rhombohedral In2Al3BiSb4 (indium aluminum bismuth antimonide) [R3m, rhombohedral], (11-23) surface | r2SCAN+rVV10 (remark: may be polar) | surface energy 0.72 J/m²
tetragonal Tl2GaAlTe4 (thallium gallium aluminum telluride) [I-42m, tetragonal], (3 2 1) surface | r2SCAN+rVV10 | surface energy 0.38 J/m²
hexagonal Hf3N (hafnium nitride) [P6_322, hexagonal], (11-20) surface, film 13.8 angstroms in thickness | PBEsol | surface energy 2.78 J/m²
tetragonal NiCu2Al intermetallic [I4/mmm, tetragonal], (1 0 0) surface, film 3.5 angstroms in thickness | EAM (force field) | surface energy 1.52 J/m²
rhombohedral Sc2CO (10-17) [R-3m, rhombohedral] | r2SCAN+rVV10 | surface energy 1.81 J/m²
hexagonal TiBeGe (titanium beryllium germanide) [P6_3/mmc, hexagonal], (10-12) surface | r2SCAN | surface energy 1.64 J/m²
BaC2O2N2 [R-3c], (10-110) surface, ending in O over N | r2SCAN | surface energy 0.35 J/m²
siderotil (FeSO4·5H2O), (0 1 -1) surface | r2SCAN+rVV10 | surface energy 0.32 J/m²
Au2Ga3Al [P4/mmm], (001) surface | r2SCAN | surface energy 0.88 J/m²
trigonal PtNiAgAl3 intermetallic [P3m1, trigonal], (11-20) surface, film 5.8 angstroms in thickness | PET-OMat-S (machine-learned potential) | surface energy 1.22 J/m²
orthorhombic Zr2RhIrGeTe (1 0 0) [Pmm2, orthorhombic] | r2SCAN | surface energy 1.72 J/m²
rhombohedral ScInF6 (scandium indium fluoride) [R-3, rhombohedral], (01-12) surface | r2SCAN | surface energy 0.72 J/m²
K2TlGaO4 [I-4], (211) surface | r2SCAN | surface energy 0.87 J/m²
tetragonal Cu2MnAlSe4 (copper manganese aluminum selenide) [I-4, tetragonal], (1 0 1) surface | r2SCAN | surface energy 0.52 J/m²
orthorhombic Ag2CuZn3 intermetallic [Cmmm, orthorhombic], (0 1 0) surface, film 19.0 angstroms in thickness | r2SCAN | surface energy 1.20 J/m²
orthorhombic Fe2NiB (iron nickel boride) [Pnma, orthorhombic], (0 2 1) surface | r2SCAN | surface energy 2.55 J/m²
YRu2Zn20 [Fd-3m], (110) surface, ending in half a plane of RuZn over 2 Zn | r2SCAN | surface energy 1.52 J/m²
Sr3Al10Si2 [C2/m], (101) surface | r2SCAN | surface energy 0.72 J/m²
AgInSe2 [R3m], (11-20) surface, 8.6 Å film | r2SCAN | surface energy 0.21 J/m²
SrMnTeO6 [P312], (11-20) surface, 10.2 Å film | BEEF-vdW (remark: doubtful: it includes the strain energy of another functional's geometry) | surface energy 1.14 J/m²
orthorhombic NbV2B4 (niobium vanadium boride) [Immm, orthorhombic], (1 1 2) surface | r2SCAN | surface energy 2.86 J/m²
orthorhombic Y2Si3 (yttrium silicide) [Cmcm, orthorhombic], (1 3 1) surface | r2SCAN | surface energy 0.86 J/m²
orthorhombic Mg2ZnO3 (magnesium zinc oxide) [Ama2, orthorhombic], (0 1 0) surface, film 11.9 angstroms in thickness | PBEsol | surface energy 0.83 J/m²
Na2TaVSe4 [P-6m2], (11-20) surface, 8.6 Å film | vdW-DF (remark: doubtful: it includes the strain energy of another functional's geometry) | surface energy 0.59 J/m²
SmPdP [P63/mmc], (10-12) surface, ending in PdP over 2 Sm | r2SCAN | surface energy 1.15 J/m²
PdCu4Zn5 [P4/mmm], (110) surface, 8.3 Å film | HSE06 (remark: doubtful: it includes the strain energy of another functional's geometry) | surface energy 1.21 J/m²
Nd2OsSi2 [C2/m], (20-1) surface | r2SCAN+rVV10 | surface energy 1.02 J/m²
trigonal PtNi5 intermetallic [P-3m1, trigonal], (10-10) surface, film 4.4 angstroms in thickness | PBEsol | surface energy 2.39 J/m²
orthorhombic Gd2TiO5 (gadolinium titanium oxide) [Pnma, orthorhombic], (0 0 1) surface, terminated by O over Gd | r2SCAN | surface energy 1.34 J/m²
orthorhombic Lu2InSi2 (lutetium indium silicide) [Pbam, orthorhombic], (3 2 0) surface | r2SCAN | surface energy 1.00 J/m²
hexagonal Os3IrB4 (osmium iridium boride) [P-6m2, hexagonal], (21-30) surface | r2SCAN | surface energy 3.01 J/m²
cubic antiperovskite MgNi3C (2 1 1) | r2SCAN | surface energy 2.04 J/m²